Formula & Symmetry & Functional & Result \\
\hline
Co$_{3}$FeY$_{2}$ & P6$_{3}$/mmc & r2SCAN & hull distance 83 meV atom⁻¹; atomisation energy per atom 4.58 eV atom⁻¹; Fermi-level density of states 0.84 per eV per atom; Sommerfeld constant without mass enhancement 11.82 mJ/(mol K²); ρ 7.13 g/cm³ \\
Ga$_{12}$Co$_{6}$La & R$\bar{3}$m & r2SCAN & hull distance 100 meV atom⁻¹; atomisation energy per atom 3.69 eV atom⁻¹; Fermi-level density of states 0.39 per eV per atom; Sommerfeld constant without mass enhancement 17.7 mJ/(mol K²); ρ 7.72 g/cm³ \\
Sc$_{8}$Sb & I4/mmm & r2SCAN & hull distance 96 meV atom⁻¹; atomisation energy per atom 4.07 eV atom⁻¹; Fermi-level density of states 1.13 per eV per atom; Sommerfeld constant without mass enhancement 23.94 mJ/(mol K²); ρ 3.70 g/cm³; formation enthalpy with spin-orbit coupling -0.203 eV atom⁻¹ \\
Tl$_{2}$Sc$_{2}$Gd$_{2}$O & I4/mmm & r2SCAN & hull distance 0.0 meV atom⁻¹; atomisation energy per atom 4.58 eV atom⁻¹; Fermi-level density of states 0.22 per eV per atom; Sommerfeld constant without mass enhancement 3.64 mJ/(mol K²); ρ 8.67 g/cm³; formation enthalpy with spin-orbit coupling -1.327 eV atom⁻¹ \\